First-principles data

[HSE06+SOC] Sr2Zn3(PO4)2(TeO3)2 [#14], p-type carriers (remark: The holes are so heavy that they may hop rather than move in bands, which the calculation assumes): Seebeck coefficient at 600 K (doping 1e+18 per cm³) = 770 μV/K, Seebeck coefficient at 600 K (doping 1e+19 per cm³) = 572 μV/K, Seebeck coefficient at 600 K (doping 1e+20 per cm³) = 372 μV/K, Seebeck coefficient at 600 K (doping 1e+21 per cm³) = 165 μV/K
[r²SCAN+SOC] scandium orthoaluminate [#11], negative charge carriers (e⁻): Seebeck coefficient at 600 K (doping 1e+18 per cm³) = -749 μV/K, Seebeck coefficient at 600 K (doping 1e+19 per cm³) = -550 μV/K, Seebeck coefficient at 600 K (doping 1e+20 per cm³) = -353 μV/K, Seebeck coefficient at 600 K (doping 1e+21 per cm³) = -166 μV/K
[HSE06+SOC] La3Y13O24 [#5], negative charge carriers (e⁻): Seebeck coefficient at 600 K (doping 1e+18 per cm³) = -512 μV/K, Seebeck coefficient at 600 K (doping 1e+19 per cm³) = -315 μV/K, Seebeck coefficient at 600 K (doping 1e+20 per cm³) = -138 μV/K, Seebeck coefficient at 600 K (doping 1e+21 per cm³) = -10 μV/K
[r²SCAN+SOC] Na2AuBi [Cmcm], electrons (remark: The undoped crystal's own electrons and holes change the coefficient by 10 μV/K or more up to 10¹⁸ per cm³ at 300 K, up to 10¹⁹ at 600 K and up to 10²⁰ at 900 K, and the second set's often at heavier doping and lower temperature too. Those values hang on the gap, and on giving electrons and holes the same relaxation time. r2SCAN usually makes a gap too narrow. HSE06 gives these bands a gap of 0.39 eV): Seebeck coefficient at 600 K (doping 1e+18 per cm³) = -12 μV/K, Seebeck coefficient at 600 K (doping 1e+19 per cm³) = -226 μV/K, Seebeck coefficient at 600 K (doping 1e+20 per cm³) = -152 μV/K, Seebeck coefficient at 600 K (doping 1e+21 per cm³) = -60 μV/K
[r²SCAN+SOC] SiSeS [#46], p-type carriers: Seebeck coefficient at 600 K (doping 1e+18 per cm³) = 715 μV/K, Seebeck coefficient at 600 K (doping 1e+19 per cm³) = 517 μV/K, Seebeck coefficient at 600 K (doping 1e+20 per cm³) = 319 μV/K, Seebeck coefficient at 600 K (doping 1e+21 per cm³) = 127 μV/K
[r²SCAN+SOC] CuTaF6 [#148], negative charge carriers (e⁻) (remark: The undoped crystal's own electrons and holes change the coefficient by 10 μV/K or more up to 10¹⁹ per cm³ at 900 K, and the second set's often at heavier doping and lower temperature too. Those values, of which some even have their sign reversed, hang on the gap, and on giving electrons and holes the same relaxation time. r2SCAN usually makes a gap too narrow. HSE06 gives these bands a gap of 2.69 eV; The electrons are so heavy that they may hop rather than move in bands, which the calculation assumes): Seebeck coefficient at 600 K (doping 1e+18 per cm³) = -873 μV/K, Seebeck coefficient at 600 K (doping 1e+19 per cm³) = -682 μV/K, Seebeck coefficient at 600 K (doping 1e+20 per cm³) = -483 μV/K, Seebeck coefficient at 600 K (doping 1e+21 per cm³) = -284 μV/K
[HSE06+SOC] Zn2SiO5 [#44], negative charge carriers (e⁻): Seebeck coefficient at 600 K (doping 1e+18 per cm³) = -500 μV/K, Seebeck coefficient at 600 K (doping 1e+19 per cm³) = -304 μV/K, Seebeck coefficient at 600 K (doping 1e+20 per cm³) = -128 μV/K
[r²SCAN+SOC] Sr2CaMoO6 [#225], p-type carriers: Seebeck coefficient at 600 K (doping 1e+18 per cm³) = 820 μV/K, Seebeck coefficient at 600 K (doping 1e+19 per cm³) = 622 μV/K, Seebeck coefficient at 600 K (doping 1e+20 per cm³) = 424 μV/K, Seebeck coefficient at 600 K (doping 1e+21 per cm³) = 228 μV/K
[r²SCAN+SOC] anti-CdCl2-type Cs2O [R-3m], holes: Seebeck coefficient at 600 K (doping 1e+18 per cm³) = 818 μV/K, Seebeck coefficient at 600 K (doping 1e+19 per cm³) = 620 μV/K, Seebeck coefficient at 600 K (doping 1e+20 per cm³) = 422 μV/K, Seebeck coefficient at 600 K (doping 1e+21 per cm³) = 231 μV/K
[r²SCAN+SOC] Cs2Li14Pb3O14 [#71], negative charge carriers (e⁻): Seebeck coefficient at 600 K (doping 1e+18 per cm³) = -523 μV/K, Seebeck coefficient at 600 K (doping 1e+19 per cm³) = -326 μV/K, Seebeck coefficient at 600 K (doping 1e+20 per cm³) = -148 μV/K, Seebeck coefficient at 600 K (doping 1e+21 per cm³) = -40 μV/K